* 2H-molybdenum(IV) selenide (P63/mmc), Mo 3d5/2 core-level photoemission: HSE06 hybrid DFT binding energy relative to the valence band maximum 227.34 eV